Computed values

HSE06 hybrid DFT run on beta-gallium sesquioxide, Zn_{Ga}-Ca_{Ga} complex (remark: shallow levels aren't counted) finished: lowest stable charge = -2 e